First-principles data

r2SCAN run on MgRh2Pt8 (C2/m) finished: magnetic moment on the rhodium atom = 0.39 μ_B
r2SCAN run on HfFe4Ag (F-43m) finished: magnetic moment on the hafnium atom = -0.56 μ_B, magnetic moment on the iron atom = 2.62 μ_B